* In0.75Y0.25TaO4 (P2/c), random solid solution: HSE06 calculated energy gap including spin-orbit interaction 5.34 eV, calculated minimum direct band gap 5.62 eV
* Ta2O5(100) with a Cu3Au(111) overlayer: r²SCAN+rVV10 with HSE06 band edges n-type barrier height 0.581 eV
* ScAgBaTe3 (Cmcm): r²SCAN+rVV10 V_zz(Sc) 1.11 ×10²¹ V/m², Sc-site field-gradient asymmetry parameter 0.49, magnitude of the Sc quadrupole coupling constant 5.90 MHz, Sc NQR frequency ν_NQR (highest line) 1.23 MHz
* CrVMoWC2 (P4mm), in the NbMoVCrC2 lattice: PBEsol min. optical phonon freq. at Γ (imag. as negative) 121.2 cm-1
* SrV4O10 (P-1): r²SCAN+U elastic stiffness C24 3.1 GPa, elastic stiffness C25 -2.5 GPa, elastic stiffness C26 15.8 GPa, elastic stiffness C34 3.3 GPa, elastic stiffness C35 -13.3 GPa, elastic stiffness C36 1.3 GPa
* Mg8In2Ga (C2/m): r²SCAN absorption cross section per particle volume (C_abs/V) for a small sphere immersed in water, 400 to 700 nm 5.7 μm²/μm³, absorption cross section per particle volume (C_abs/V) for a small sphere immersed in water, 700 to 1350 nm 1.5 μm²/μm³
* Sc1.25Y0.75O3 (Ia-3), random solid solution: r²SCAN alloy mixing energy E_mix 29.6 meV per atom, mixing enthalpy interaction parameter 0.316 eV per shared site, mass per unit volume 4.37 g/cm^3, relative volume of mixing ΔV_mix/V_Vegard 0.1 %
* As2Se2S (R3m): r²SCAN refractive index n_⊥ for polarisation normal to c 5.515, refractive index for polarisation parallel to the c-axis 3.592; vs measured: As2Se2S (amorphous): refractive index = 2.7 (at 1550 nm)
* V6Cu3Ag (Amm2), -2% biaxial strain in the (100) plane: r²SCAN longest center-to-vertex distance in the Ag coordination polyhedron 3.035 Å, strain perpendicular to the (100) plane 1.523 %
* B3AsO6 (C2), T/K = 300: r²SCAN third- to second-order force ratio F_3/F_2 in percent at classical thermal displacements 12, percent 4-phonon contribution to τ⁻¹ of heat-carrying phonons 27, percentage of lattice thermal conductivity from wave-like tunnelling 12
* Sc3SeP2 (Immm): PBEsol bulk modulus B 100 GPa
* Nb4AlC3 (P63/mmc), electrons: HSE06 + SOC Seebeck coefficient (1e+18 cm⁻³ doping, 300 K) -13 uV/K, Seebeck coefficient (1e+19 cm⁻³ doping, 300 K) -13 uV/K, Seebeck coefficient (1e+20 cm⁻³ doping, 300 K) -13 uV/K, Seebeck coefficient (1e+21 cm⁻³ doping, 300 K) -14 uV/K
* MgSrB2O5 (P2_1/c), La_Sr: r²SCAN with HSE06 band edges zero-phonon transition energy for hole capture by the q = -1 defect 5.16 eV, Franck–Condon shift for hole capture at charge -1 2.22 eV, mean energy of the phonons coupled to hole capture by a centre of charge -1 93 meV, lower limit on the Huang–Rhys factor for hole capture by a center of charge -1 23.9, classical barrier for nonradiative hole capture in charge state -1 0.98 eV, luminescence band maximum for radiative capture of a hole by the defect with charge -1 2.95 eV
* ZnRhNi3 (P2_1/m): r²SCAN + SOC E_MCA 0.029 meV per magnetic atom, κ (magnetic hardness) 1.39, upper bound on (BH)_max 42 kJ/m³, spin magnetization μ₀M 0.46 T
* Cu2Pt7Ni3 (Fmmm): r²SCAN average volume per atom 14 Å3/atom
* Ir2TiGe (Fm-3m), in the FeIr2Ge lattice: r²SCAN average nearest-neighbour interatomic distance 2.624 Å, mean distance d_avg of the 8 nearest atoms from the Ti site 2.624 Å